Computed values

Crystal & Space group & Theory & Result \\
\hline
vertical WSeTe/WSe2 heterostructure of monolayers & - & r2SCAN+rVV10 & interface binding energy 17.7 meV/Å²; interfacial distance 3.75 Å; interface dipole -0.0611 eV \\
Ag2PdAuCl8 & P-1, no. 2 & r2SCAN+rVV10 & formation energy per atom -0.59 eV atom⁻¹ \\